DFT results

compound  space group  case  functional  remark  result
alpha-Pt₁₂Si₅  -  -  r²SCAN  metallic, and in good metals electrons carry most of the heat  bulk/shear modulus ratio 4.77; longitudinal acoustic velocity 4.14 km s⁻¹; speed of sound (transverse waves) 1.68 km s⁻¹; average speed of sound 1.90 km s⁻¹; ΘD 230 K; amorphous limit of the lattice thermal conductivity 0.69 W/(m K)
HgGeP₂O₈  #12  -  r²SCAN  -  energy separation ΔE to the next valence band 0.62 eV
Ca₃Cm₂Sb₃O₁₄  #2  -  r²SCAN  -  ⟨q_Bader⟩(Ca) 1.62 e; ⟨q_Bader⟩(Cm) 2.26 e; ⟨q_Bader⟩(Sb) 3.09 e; ⟨q_Bader⟩(O) -1.33 e
melt-quenched amorphous Si–Te (45 at.% Si and 55 at.% Te)  -  -  r2SCAN+rVV10  a learned potential made the glass; this method failed its lab check; its conductivities tend to be low  Allen–Feldman κ at 600 K 0.134 W/(m K)
AgAuAs2Te2  Cc  temperature: 600, bands: hse06, carriers: holes, doping: 19  perturbation theory (r2SCAN)  -  clamped-ion permittivity ε∞ used for AMSET transport calculations 22.9
rhombohedral PdCoO₂ (01-12)/hexagonal GaN (0001)A interface  -  -  r2SCAN+rVV10  -  minimum distance across the interface d_min 1.94 Å; dipole potential step across the interface -0.45 eV
Cu₂HfP₂  #164  -  r2SCAN + spin-orbit coupling  The undoped crystal's own electrons and holes change the coefficient by 10 μV/K or more up to 10²¹ per cm³ at 300 K, up to 10²¹ at 600 K and up to 10²¹ at 900 K, and the second set's often at heavier doping and lower temperature too. Those values, of which some even have their sign reversed, hang on the overlap, and on giving electrons and holes the same relaxation time. r2SCAN can close a real gap  intrinsic a-axis conductivity per unit relaxation time (σa/τ) at room temperature 110 ×10¹⁸ per Ω m s; intrinsic a-axis conductivity per unit relaxation time (σa/τ) at T = 600 K 120 ×10¹⁸ per Ω m s; intrinsic a-axis conductivity per unit relaxation time (σa/τ) at T = 900 K 120 ×10¹⁸ per Ω m s; intrinsic electrical conductivity in the c direction divided by the relaxation time at room temperature 160 ×10¹⁸ per Ω m s; intrinsic electrical conductivity in the c direction divided by the relaxation time at 600 K 160 ×10¹⁸ per Ω m s; intrinsic electrical conductivity in the c direction divided by the relaxation time at 900 K 160 ×10¹⁸ per Ω m s
In₆Ni₃La  #59  -  r²SCAN  -  free-carrier plasma energy without interband screening 3.70 eV; lowest of the three principal unscreened plasma energies 2.64 eV; first (lowest) plasmon energy 12.38 eV; −ε1/ε2 at 633 nm 0.01; percentage of solar radiation absorbed by an opaque slab 41 %; visible light transmittance of a 10 nm film 23 %
CuCs₄Ge₂O₇  #2  -  r²SCAN  -  nearest-neighbour Ge–O distance 1.72 Å; nearest-neighbour Cu–O distance 1.97 Å; nearest-neighbour Cs–O distance 2.95 Å
NaZn3GaTeSe4  P212121  -  r2SCAN+rVV10  -  formation energy -0.79 eV atom⁻¹
(20-21) CuMgSm surface  #189  -  r²SCAN  -  surface energy σ 1.08 J/m2
tantalum tetrafluoride  #139  -  rVV10  -  elastic stiffness constant C33 45.28 GPa; elastic stiffness constant C44 20.19 GPa; Poisson's ratio (Voigt–Reuss–Hill average) 0.225